{"compound": "MoSi₄C₅", "space_group": "P3m1", "method": "HSE06", "cell volume (Z = 1) [Å³]": 107.8}
{"compound": "Li₃Cu₇", "space_group": "C2/m", "method": "PET-MAD-S 1.6 (machine-learned potential)", "cell volume V [Å³]": 233.4, "number of formula units Z": 2}
{"compound": "K3Cu2PdBr9", "space_group": "P-3m1", "method": "r²SCAN+U+rVV10", "conventional cell volume [Å³]": 400.4, "number of formula units Z": 1}
{"compound": "LiSrBO₃", "space_group": "P2₁/c", "method": "B3LYP", "unit cell volume (24 atoms) [Å³]": 290.9}
{"compound": "VWN2Se2", "space_group": "P4/mmm", "method": "PBE+D3(BJ)", "volume of the conventional unit cell [Å³]": 84.25, "number of atoms in the cell": 6}
{"compound": "Ag₃SbO₄", "space_group": "P4₁22", "method": "r2SCAN", "cell volume V (Z = 4) [Å³]": 446.4}
{"compound": "Hf₄Ti₂In₃N₃", "space_group": "C2/c", "method": "r2SCAN", "unit cell volume (Z = 4) [Å³]": 766.1}
{"compound": "Ni₂Cu₃In₅", "space_group": "P3m1", "method": "PBEsol", "unit cell volume [Å³]": 173.8, "number of formula units Z": 1}
{"compound": "ZnInAsSe", "space_group": "R3m", "method": "PBEsol", "conventional cell volume (hexagonal axes, Z = 3) [Å³]": 305.2}
{"compound": "Cu3Ag4AuAl", "space_group": "Cm", "method": "HSE06", "conventional cell volume (Z = 2) [Å³]": 279.4}
{"compound": "RbScOsO₆", "space_group": "P312", "method": "r2SCAN", "cell volume [Å³]": 151.7, "number of atoms in the cell": 9}
{"compound": "CdMgSn", "space_group": "P4/nmm", "method": "rVV10", "unit cell volume (6 atoms) [Å³]": 150.6}
{"compound": "Zn3Al2Ge3As8", "space_group": "I-43m", "method": "r²SCAN+rVV10", "unit-cell volume (64 atoms) [Å³]": 1441}
{"compound": "HfRhSn", "space_group": "P-62c", "method": "r2SCAN", "volume of the conventional unit cell [Å³]": 335.7, "number of atoms in the cell": 18}
{"compound": "SrAl₂TiO₆", "space_group": "I-42m", "method": "r2SCAN", "volume of the unit cell (20 atoms) [Å³]": 197.8}
{"compound": "Ba2Rh3O8", "space_group": "C2/m", "method": "r2SCAN", "cell volume (Z = 2) [Å³]": 383.8}